Rh3P3I5Br (P31m) / vdW-DF2 / volume of the unit cell 342.9 Å³ / number of atoms in the cell 12
tetragonal ReSr₂LiO₆ (I4/m) / SevenNet-l3i5 (machine-learned potential) / volume of the unit cell 253.3 Å³ / number of formula units Z 2
Cd5S2Se3 (R3m) / HSE06 / volume of the unit cell (hexagonal axes) 826.5 Å³ / number of formula units Z 3
monoclinic GeReO₄ (P2₁/c) / HSE06 / volume of the unit cell (Z = 2) 123.1 Å³ / volume per atom 10.26 Å³
Li4Gd7Zn4Si10 (Cmmm) / PBE+U / volume of the unit cell (Z = 2) 937.5 Å³ / volume per atom 18.75 Å³
Cr3Si (Fm-3m) / PBEsol / volume of the unit cell 179.4 Å³ / number of atoms in the cell 16
tetragonal germanium monohydride (GeH) (P4₂/mmc) / PBEsol / volume of the unit cell 46.43 Å³ / number of formula units Z 2
monoclinic Nb₄Ti₃Pb₄Ba₄O₂₄ (Cm) / HSE06 / volume of the unit cell (Z = 2) 1061 Å³
Ca6HfO8 (Fm-3m) / r2SCAN / volume of the unit cell (60 atoms) 865.2 Å³
tetragonal distrontium silicate (Sr₂SiO₄) (I4/mmm) / vdW-DF-C09 / volume of the unit cell 168.0 Å³ / number of formula units Z 2
monoclinic MgLiCsO₂ (C2/m) / LDA / volume of the unit cell (Z = 4) 287.0 Å³ / volume per atom 14.35 Å³
hexagonal Ge₃Sn₃N₈ (P6̄) / PBEsol / volume of the unit cell 198.9 Å³ / number of atoms in the cell 14 / volume per atom 14.21 Å³
orthorhombic NiLi₃NCl (Imm2) / r2SCAN / volume of the unit cell (Z = 2) 193.7 Å³
monoclinic Ge₂MnTe₄ (C2/m) / r2SCAN / volume of the unit cell 391.3 Å³ / number of atoms in the cell 14 / volume per atom 27.95 Å³
triclinic AuTe₂Cl (P1) / r2SCAN+D3(BJ) / volume of the unit cell 112.6 Å³ / number of formula units Z 1
monoclinic Bi₂Sn₂Te₂S₃ (Cm) / LDA / volume of the unit cell 521.7 Å³ / number of atoms in the cell 18
monoclinic Cd₃Se₃O₁₀ (P2₁) / r2SCAN / volume of the unit cell 460.2 Å³ / number of atoms in the cell 32
La2Co3RuGe4 (P-4m2) / r2SCAN / volume of the unit cell 176.2 Å³ / number of atoms in the cell 10
Hf2ScRh2In3 (Ama2) / r2SCAN / volume of the unit cell (32 atoms) 628.0 Å³
orthorhombic SnGaPd (Pnma) / r2SCAN / volume of the unit cell 237.8 Å³ / number of formula units Z 4
CdZn3Se3Te (R3m) / SevenNet-l3i5 (machine-learned potential) / volume of the unit cell (hexagonal axes) 637.6 Å³ / number of formula units Z 3
rocksalt barium monoselenide / PBE+D3 / volume of the unit cell (8 atoms) 284.6 Å³
CrBr2 (Cmc21) / LDA (remark: not the ground state) / volume of the unit cell (Z = 4) 289.0 Å³
cubic Pt₃CoMg₄Sb₄ (P4̄3m) / PET-OMat-S (machine-learned potential) / volume of the unit cell 248.5 Å³ / number of atoms in the cell 12 / volume per atom 20.71 Å³
cubic double perovskite strontium aluminum niobate / r2SCAN / volume of the unit cell (40 atoms) 472.0 Å³
monoclinic HfCa₃O₅ (P2₁/c) / r2SCAN / volume of the unit cell (36 atoms) 481.0 Å³
monoclinic VHfSe₄ (P2/m) / vdW-DF2 / volume of the unit cell 154.2 Å³ / number of formula units Z 1
monoclinic C₁₀H₁₂MnN₆O₂Se₂ (P2₁/c) / r2SCAN+rVV10 / volume of the unit cell (66 atoms) 799.3 Å³
RuSn5Pb3 (P-62m) / r2SCAN / volume of the unit cell (9 atoms) 238.8 Å³
ScNbFe4 (F-43m) / PBE / volume of the unit cell (24 atoms) 326.4 Å³
orthorhombic Sn₂Ta (Fddd) / r2SCAN / volume of the unit cell 1073 Å³ / number of formula units Z 16 / volume per atom 22.36 Å³
rhombohedral GaInSc₂O₆ (R3̄) / AM05 / volume of the unit cell (hexagonal axes) 369.0 Å³ / number of formula units Z 3 / volume per atom 12.30 Å³